Simulation summary

formula; space group; functional; result
TiCo2PtAl2; Amm2; DFT-PBEsol; "unit cell volume 153.9 Å³; number of atoms in the cell 12"
trigonal GaVC2; #156; DFT-PBE; "unit cell volume 146.7 Å³; number of formula units Z 3"
PdO2; Pa-3; DFT (r2SCAN); "unit cell volume 117.0 Å³; number of atoms in the cell 12; volume per atom 9.750 Å³"
orthorhombic C2N2S2Se; #62; r²SCAN+D4; "unit cell volume 543.3 Å³; number of formula units Z 4"
monoclinic Zn4S2SeTe; #6; vdW-DF3-opt1; "unit cell volume 177.2 Å³; number of atoms in the cell 8"
LiTcF6; Fm-3m; MS1; "unit cell volume 461.3 Å³; number of atoms in the cell 32; volume per atom 14.42 Å³"
NbW2Si6; C222; N12; unit cell volume (18 atoms) 247.1 Å³
rock-salt ZrN; Fm-3m; DFT-PBEsol; unit cell volume (8 atoms) 94.49 Å³
monoclinic Ba2HgO2Cl2; #12; DFT-PBEsol; "unit cell volume 336.1 Å³; number of formula units Z 2; volume per atom 24.01 Å³"
tetragonal SrMn2BiO6; #107; MACE-MPA-0 (machine-learned potential); unit cell volume (20 atoms) 247.1 Å³
orthorhombic EuCo2Ga3; #63; DFT (r2SCAN); "unit cell volume 400.6 Å³; number of formula units Z 4"
trigonal Mg2NBr; #164; DFT (r2SCAN); "unit cell volume 146.5 Å³; number of formula units Z 2"
hexagonal beryllium aluminum silicate; #192; vdW-DF2; "unit cell volume 708.2 Å³; number of atoms in the cell 58; volume per atom 12.21 Å³"
tetragonal Pb2SnBrF5; #99; r²SCAN+rVV10; "unit cell volume 158.9 Å³; number of formula units Z 1"
orthorhombic Co2TaSi2; #69; SCAN; "unit cell volume 245.7 Å³; number of atoms in the cell 20"
Ba2CeN2; C2/m; r²SCAN+rVV10; "unit cell volume 503.4 Å³; number of formula units Z 4"
monoclinic Fe9NbO16; #7; r²SCAN+U; unit cell volume (52 atoms) 541.8 Å³
In3AlN2Sb2; Cm; DFT-PBEsol; "unit cell volume 344.6 Å³; number of atoms in the cell 16; volume per atom 21.54 Å³"
triclinic Na4Tl4As3P; #1; DFT-PBEsol; "unit cell volume (12 atoms) 329.4 Å³; volume per atom 27.45 Å³"
cubic NbPt3; #221; MACE-MPA-0 (machine-learned potential); "unit cell volume (Z = 1) 63.92 Å³; volume per atom 15.98 Å³"
Mn2PdAl; I4/mmm; DFT (r2SCAN); "unit cell volume (Z = 2) 119.2 Å³; volume per atom 14.90 Å³"
langbeinite-type Cs2Mg2Mo3O12; -; r²SCAN+rVV10; unit cell volume (76 atoms) 1256 Å³
Pd3TeSe3; Cm; DFT (r2SCAN); unit cell volume (Z = 2) 291.3 Å³
CoCu4; R-3m; DFT-PBEsol; unit cell volume (hexagonal axes, Z = 3) 166.8 Å³